r2SCAN gives CuNiS2 (#122) an average Bader charge of Cu of 0.63 e, an average Bader charge of Ni of 0.72 e and an average Bader charge of S of -0.67 e. r²SCAN with HSE06 band edges predicts that a S antisite on the Se site in CuInSeS (#9) (defect formation energy minimized over growth conditions) has an energy of formation for net charge 0 with the electron chemical potential at the VBM of 0.05 eV. G₀W₀@r²SCAN gives TiSnO2F4 (#2) a calculated QP gap at the G0W0 level of 6.28 eV. r²SCAN+rVV10 gives a rhombohedral Al2O3(0001)/rhombohedral RbHoS2(0001) junction a work of separation per unit area of 0.500 J m⁻², a shortest nearest-neighbor distance across the interface of 2.54 Å and an interface dipole barrier of 2.36 eV.